When BiSnI5 (C2/m) is calculated with r2SCAN+rVV10, the volume of the unit cell is 1183 Å³ and the number of formula units Z is 4.

When Sr2CoAuP (P4/mmm) is calculated with DFT-HSE06, the unit-cell volume is 136.4 Å³ and the number of formula units Z is 1.